{"formula": "AuSe2Cl", "sg": "Cmcm, orthorhombic", "case": "temperature: 300, doping: 20", "xc": "r²SCAN", "inertial (conductivity) effective mass at 300 K with 10²⁰ electrons/cm³ [m_e]": 0.41, "N_v*K* for electrons (n = 10²⁰ cm⁻³, T = 300 K)": 2.4, "inertial (conductivity) effective mass at 300 K with 10²⁰ holes/cm³ [m_e]": 0.21, "p-type N_v*K* at 300 K and a carrier density of 10²⁰ cm⁻³": 2.4, "two-signed Seebeck coefficient S (T = 300 K) [μV K⁻¹]": 18}
{"formula": "Bi2TeCl", "sg": "R-3m, rhombohedral", "case": "temperature: 300, doping: 20", "xc": "r²SCAN", "inertial (conductivity) effective mass at 300 K with 10²⁰ electrons/cm³ [m_e]": 0.24, "N_v*K* for electrons (n = 10²⁰ cm⁻³, T = 300 K)": 5.0, "inertial (conductivity) effective mass at 300 K with 10²⁰ holes/cm³ [m_e]": 0.88, "p-type N_v*K* at 300 K and a carrier density of 10²⁰ cm⁻³": 4.2}
{"formula": "LiTb3SnTe3", "sg": "Pm-3m, cubic", "case": "temperature: 300, doping: 20", "xc": "r2SCAN with spin-orbit coupling", "inertial (conductivity) effective mass at 300 K with 10²⁰ electrons/cm³ [m_e]": 0.17, "inertial (conductivity) effective mass at 300 K with 10²⁰ holes/cm³ [m_e]": 0.25}